First-principles data

Task: estimate the DFT-r2SCAN result for rhombohedral Cd4SnSe2Te3 (No. 166).
Answer: unit cell volume (hexagonal axes) 807.8 Å³, number of atoms in the cell 30 and volume per atom 26.93 Å³

Q: What does DFT-r2SCAN give for Pb2Zn3S2Se3 (Imm2)?
A: The volume of the unit cell is 533.9 Å³, the number of atoms in the cell is 20 and the volume per atom is 26.70 Å³.

Q: What does DFT-HSE06 give for rhombohedral HgCrF6 (No. 148)?
A: The unit-cell volume (hexagonal axes) is 357.7 Å³ and the number of formula units Z is 3.

Task: estimate the DFT-PBE result for β-quartz GeO2 (P6222).
Answer: conventional cell volume (Z = 3) 153.8 Å³